formula & space group & functional & λ at the reflectance dip [nm] & reflectance at the dip [%] \\
\hline
NbBe3 & R-3m & r2SCAN & 490 & 51 \\
CaYPtSi₃ & Imm2, #44 & r2SCAN & 560 & 39 \\
Pd₃S & Cmcm, #63 & r2SCAN & 490 & 36 \\
Sc₂SbTe & R3m, #160 & r²SCAN+rVV10 & 410 & 36 \\